Calculated properties

| compound | space group | theory | result |
|---|---|---|---|
| Th2TeI2 | #166 | r2SCAN+rVV10 | density ρ 8.29 g/cm3; decomposition energy (negative if stable) 61 meV atom⁻¹; cohesive energy 4.84 eV/atom; density of states at the Fermi energy 0.67 per eV per atom |
| RuPo2 | #58 | r2SCAN | density ρ 11.07 g/cm3; decomposition energy (negative if stable) -38 meV atom⁻¹; cohesive energy 3.60 eV/atom |